Task: estimate the PBEsol result for TbGa₂ (space group P6/mmm, no. 191).
Answer: unit-cell volume (Z = 1) 60.65 Å³ and volume per atom 20.22 Å³

Q: What does MACE-MPA-0 (machine-learned potential) give for ScNiZn₂ (space group Fm-3m, no. 225)?
A: The volume of the unit cell is 238.0 Å³ and the number of atoms in the cell is 16.